Calculated properties

| Formula | Space group | System | Method | Frequency ω at which the normalized cumulative κL reaches 50% [cm^-1] | Frequency ω at which the normalized cumulative κL reaches 90% [cm^-1] |
|---|---|---|---|---|---|
| Ni2InSbO6 | R3 | at 600 K | r²SCAN+U | 67 | 135 |
| PdAlCr4S8 | I-4m2 | at 600 K | DFT-r2SCAN | 53 | 155 |